Calculated properties

At the r2SCAN+rVV10 level, Ge₃SeTe₂ in P3m1, trigonal shows a C13 of 22.33 GPa, a C33 of 38.25 GPa, a C44 of 33.16 GPa, a Poisson's ratio (Hill) of 0.213, a polycrystalline longitudinal elastic wave velocity v_l of 3.526 km/s and a polycrystalline shear wave velocity of 2.130 km/s.
According to GGA-PBEsol, AlCuAu₂ in P4/mmm, tetragonal has a C13 of 154.0 GPa, a C33 of 165.3 GPa, a C44 of 71.68 GPa, a Poisson's ratio (Hill) of 0.411, a polycrystalline longitudinal elastic wave velocity v_l of 3.834 km/s and a polycrystalline shear wave velocity of 1.489 km/s.
According to LDA, TiHfN₂S in I4mm, tetragonal has a C13 of 107.4 GPa, a C33 of 242.6 GPa, a C44 of 4.43 GPa and a Poisson's ratio (Hill) of 0.412.
According to GGA-PBEsol, SrLiSb in P6̄m2, hexagonal has a C13 of 9.47 GPa, a C33 of 72.35 GPa, a C44 of 16.18 GPa, a Poisson's ratio (Hill) of 0.215, a polycrystalline longitudinal elastic wave velocity v_l of 3.930 km/s and a polycrystalline shear wave velocity of 2.369 km/s.
At the GGA-PBEsol level, Zr₂CO in P4/mmm, tetragonal shows a C13 of 88.28 GPa, a C33 of 545.0 GPa, a C44 of 106.2 GPa, a Poisson's ratio (Hill) of 0.254, a polycrystalline longitudinal elastic wave velocity v_l of 7.692 km/s and a polycrystalline shear wave velocity of 4.420 km/s.
According to HSE06+D3(BJ), ZnYAsS in R3̄m, rhombohedral has a C13 of 54.57 GPa, a C33 of 111.2 GPa, a C44 of 38.86 GPa and a Poisson's ratio (Hill) of 0.317.
According to HSE06, AuPdPtHf in I4̄m2, tetragonal has a C13 of 157.7 GPa, a C33 of 305.2 GPa, a C44 of 104.6 GPa, a Poisson's ratio (Hill) of 0.315, a polycrystalline longitudinal elastic wave velocity v_l of 4.305 km/s and a polycrystalline shear wave velocity of 2.238 km/s.
According to LDA, SnHgCs₂Te₄ in I4̄2m, tetragonal has a C13 of 11.12 GPa, a C33 of 48.79 GPa, a C44 of 7.75 GPa, a Poisson's ratio (Hill) of 0.303, a polycrystalline longitudinal elastic wave velocity v_l of 2.328 km/s and a polycrystalline shear wave velocity of 1.238 km/s.